First-principles data

r2SCAN meta-GGA predicts that Fe3Se4S2 (space group Pm, monoclinic) has a single-crystal elastic constant C44 of 103 GPa, a single-crystal elastic constant C55 of 126 GPa, a single-crystal elastic constant C66 of 99.9 GPa, a single-crystal elastic constant C15 of 25.2 GPa, a single-crystal elastic constant C25 of -23.1 GPa and a single-crystal elastic constant C35 of 12.0 GPa. r²SCAN+rVV10 gives ZnCN3H6I3 (space group P1, triclinic) a single-crystal elastic constant C24 of 1.7 GPa, a single-crystal elastic constant C25 of -2.5 GPa, a single-crystal elastic constant C26 of 0.7 GPa, a single-crystal elastic constant C34 of 0.9 GPa, a single-crystal elastic constant C35 of -3.5 GPa and a single-crystal elastic constant C36 of -0.8 GPa. r²SCAN+rVV10 predicts that BiAlCl6 (bismuth aluminum chloride) (space group P21/c, monoclinic) has a single-crystal elastic constant C44 of 7.4 GPa, a single-crystal elastic constant C55 of 8.5 GPa, a single-crystal elastic constant C66 of 9.5 GPa, a single-crystal elastic constant C15 of 6.2 GPa, a single-crystal elastic constant C25 of 4.9 GPa and a single-crystal elastic constant C35 of 4.5 GPa. r²SCAN+rVV10 gives C10H8N14Zn (space group P-1, triclinic) a single-crystal elastic constant C24 of -1.3 GPa, a single-crystal elastic constant C25 of 1.6 GPa, a single-crystal elastic constant C26 of -3.8 GPa, a single-crystal elastic constant C34 of -0.9 GPa, a single-crystal elastic constant C35 of 2.1 GPa and a single-crystal elastic constant C36 of -0.8 GPa.